Calculated properties

crystal; space group; system; method; result
Cu₁₂AuGa₃; P4/mmm; -; r²SCAN; electronic density of states at the Fermi level N(EF) 0.27 per eV per atom
CoGa₂Se₄; I4̄2m; -1.5% biaxial strain in the (001) plane; r²SCAN; volume 23.4 Å³ per atom